Computed values

At the r2SCAN level, Pd2BaGe2 [No. 129] shows a real part of the dielectric function at 633 nm of -9.9 and an imaginary part of the dielectric function at 633 nm of 10.
At the PBEsol level, ZnHgSSe [No. 10] shows a bulk modulus of 82 GPa.
At the r2SCAN+U level, V3Y2O9 [No. 4] shows an energy above the convex hull of 108 meV atom⁻¹ and a crystal density of 4.94 g/cm3.
According to r2SCAN+U, SnCuO3 [No. 73] has a bulk modulus of 173 GPa.
According to r2SCAN+U, CoNa3K3F8 [No. 166] has an energy above the convex hull of 47 meV atom⁻¹ and a crystal density of 2.82 g/cm3.
At the r2SCAN level, Ta6W3Re [P21/m] shows an average volume per atom of 16.9 Å^3/atom.
At the r2SCAN+rVV10 level, P4/mmm TaRu(101) on P21/m HfS3(001) shows a minimum interfacial distance of 2.27 Å and an interface dipole barrier of 0.02 eV.
According to PBEsol, Sn2Rh4VNb [No. 65] (remark: not the ground state) has an average volume per atom of 15.4 Å^3/atom.
At the r2SCAN level, FeMn3Ti2 [No. 166] shows a volume-specific absorption cross-section σ_abs/V of a small sphere in H₂O (400–700 nm) of 13 μm²/μm³ and a volume-specific absorption cross-section σ_abs/V of a small sphere in H₂O (700–1350 nm) of 3.4 μm²/μm³.
According to r2SCAN+rVV10, Mo2SeS3 [P21/m] has a ΔHf of -0.93 eV atom⁻¹.
According to r2SCAN, Ga2O3 [No. 60] (at 600 K) has a κL,a of 4.8 W/(m·K), a lattice thermal conductivity along the b axis of 5.1 W/(m·K) and a lattice thermal conductivity along the c axis of 4.7 W/(m·K).
According to PBEsol+U, CuSr2O3 [No. 71] has a high-frequency relative permittivity of 6.71, an ionic dielectric constant of 7.97, a refractive index (RI) of 2.59, an optical anisotropy Δn of 1.310, a sub-bandgap reflectance of 0.196 and an αel of 13.4 Å³ per formula unit.
According to r2SCAN with HSE06 band edges, a missing Mg atom (v_{Mg}) in WMg3O6 [No. 148] (in the growth that favours it most) has a defect formation energy at the valence band maximum (q = +1) of 1.93 eV, a defect formation energy at the valence band maximum (q = -1) of 4.76 eV and a defect formation energy at the valence band maximum (q = -2) of 6.79 eV.
At the r2SCAN level, the 193Ir Mössbauer spectrum of IrRaF6 [No. 148] shows an Ir isomer shift δ (vs. Ir metal) of -1.64 mm/s.
According to r2SCAN, CuPd4Y2As3 [No. 115] has an average QTAIM atomic volume of Y of 16.0 Å^3, an average QTAIM atomic volume of Pd of 19.0 Å^3, an average QTAIM atomic volume of Cu of 13.9 Å^3 and an average QTAIM atomic volume of As of 19.5 Å^3.
At the r2SCAN level, Ba3InSn8 [P3m1] shows an average volume per atom of 31.9 Å^3/atom.